1. Ca3BN3 in P4/mmm: QSGW with the vertex E$_{g}$ (QSGW with vertex corrections) 2.12 eV, vertex-corrected QSGW direct band gap 2.13 eV